First-principles data

crystal, symmetry, functional, result
tetragonal H7Mg2Rb3, "I4/mmm, tetragonal", r²SCAN, compression modulus 25 GPa
orthorhombic CuF6KNi, "Ima2, orthorhombic", r2SCAN+U, E_hull 5 meV/atom; D_calc 3.54 g/cc